Compound & Symmetry & Case & Functional & Remark & RPBE adsorption energy difference E_ads(H) − E_ads(O) [eV] \\
\hline
SnCu₅La & P6₃/mmc, #194 & slab: large & RPBE & +0.99 eV on another face & 1.22 \\